Simulation summary

crystal	symmetry	method	result
C$_{28}$H$_{26}$N$_4$NiO$_{10}$	P$\bar{1}$, triclinic	r²SCAN+rVV10	minimum nitrogen–nickel bond distance d$_{min}$ 2.04 Å
ordered Ni$_3$Ge$_{0.2}$Si$_{0.8}$	P4/mmm, tetragonal	DFT (r2SCAN)	shortest Ni–Ni bond length 2.44 Å; minimum nickel–silicon bond distance d$_{min}$ 2.44 Å; minimum nickel–germanium bond distance d$_{min}$ 2.46 Å
N$_3$WY	Pmc2$_1$, orthorhombic	DFT (r2SCAN)	minimum tungsten–nitrogen bond distance d$_{min}$ 1.80 Å; minimum yttrium–nitrogen bond distance d$_{min}$ 2.31 Å
AsBi$_3$Te$_6$	R3m, rhombohedral	r²SCAN+rVV10	minimum arsenic–tellurium bond distance d$_{min}$ 2.88 Å; minimum bismuth–tellurium bond distance d$_{min}$ 3.04 Å
CaCl$_3$Tl	Cmcm, orthorhombic	r²SCAN+rVV10	minimum calcium–chlorine bond distance d$_{min}$ 2.70 Å; minimum thallium–chlorine bond distance d$_{min}$ 3.14 Å
Be$_2$F$_6$Zn	C2/c, monoclinic	DFT (r2SCAN)	minimum beryllium–fluorine bond distance d$_{min}$ 1.52 Å; minimum zinc–fluorine bond distance d$_{min}$ 1.94 Å
Br$_6$NpSnTl	P$\bar{3}$1c, trigonal	r²SCAN+U	minimum neptunium–bromine bond distance d$_{min}$ 2.91 Å; minimum tin–bromine bond distance d$_{min}$ 2.99 Å; minimum thallium–bromine bond distance d$_{min}$ 3.34 Å
Au$_2$Zn$_3$	P$\bar{3}$m1, trigonal	DFT (r2SCAN)	minimum gold–zinc bond distance d$_{min}$ 2.55 Å